First-principles data

We ran DFT-r2SCAN on the molybdenum aluminum silicide Mo$_{2}$AlSi$_{3}$ (#99) and found that its formation energy relative to the convex hull is 38 meV per atom, its E$_{coh}$ per atom is 5.22 eV atom⁻¹, its DOS at the Fermi level is 0.43 per eV per atom, its bare Sommerfeld coefficient is 6.06 mJ/(mol K²) and its ρ is 6.08 g cm⁻³.
We ran DFT-r2SCAN on intermetallic ScCu$_{2}$Sn$_{2}$ (#139) and found that its formation energy relative to the convex hull is 201 meV per atom, its E$_{coh}$ per atom is 3.83 eV atom⁻¹, its DOS at the Fermi level is 0.27 per eV per atom, its bare Sommerfeld coefficient is 3.15 mJ/(mol K²), its ρ is 7.02 g cm⁻³ and its ΔE$_{f}$ with SOC is -0.164 eV atom⁻¹.
When intermetallic Co$_{4}$NiPt (#47) is calculated with DFT-r2SCAN, the formation energy relative to the convex hull is 84 meV per atom, the E$_{coh}$ per atom is 4.88 eV atom⁻¹, the DOS at the Fermi level is 0.94 per eV per atom, the bare Sommerfeld coefficient is 13.32 mJ/(mol K²), the ρ is 11.65 g cm⁻³ and the ΔE$_{f}$ with SOC is 0.000 eV atom⁻¹.
When intermetallic Ag$_{5}$ZnGa$_{4}$ (#12) is calculated with DFT-r2SCAN, the formation energy relative to the convex hull is 96 meV per atom, the E$_{coh}$ per atom is 2.65 eV atom⁻¹, the DOS at the Fermi level is 0.29 per eV per atom, the bare Sommerfeld coefficient is 6.8 mJ/(mol K²) and the ρ is 8.37 g cm⁻³.
We ran r²SCAN+rVV10 on the nickel indium telluride NiIn$_{2}$Te$_{4}$ (#1) and found that its formation energy relative to the convex hull is 70 meV per atom, its E$_{coh}$ per atom is 3.18 eV atom⁻¹, its DOS at the Fermi level is 0.04 per eV per atom, its bare Sommerfeld coefficient is 0.63 mJ/(mol K²), its ρ is 5.91 g cm⁻³ and its ΔE$_{f}$ with SOC is -0.288 eV atom⁻¹.
We ran DFT-r2SCAN on SrCuS2 (P4/nmm) and found that its formation energy relative to the convex hull is 77 meV per atom, its E$_{coh}$ per atom is 4.20 eV atom⁻¹, its DOS at the Fermi level is 0.31 per eV per atom, its bare Sommerfeld coefficient is 2.92 mJ/(mol K²) and its ρ is 4.23 g cm⁻³.
When intermetallic MgAu$_{4}$In (#65) is calculated with DFT-r2SCAN, the formation energy relative to the convex hull is 36 meV per atom, the E$_{coh}$ per atom is 3.30 eV atom⁻¹, the DOS at the Fermi level is 0.29 per eV per atom, the bare Sommerfeld coefficient is 4.08 mJ/(mol K²), the ρ is 14.03 g cm⁻³ and the ΔE$_{f}$ with SOC is -0.330 eV atom⁻¹.
When intermetallic Ca$_{2}$MnRh$_{2}$ (#71) is calculated with DFT-r2SCAN, the formation energy relative to the convex hull is 0.0 meV per atom, the E$_{coh}$ per atom is 4.06 eV atom⁻¹, the DOS at the Fermi level is 0.41 per eV per atom, the bare Sommerfeld coefficient is 4.80 mJ/(mol K²) and the ρ is 5.49 g cm⁻³.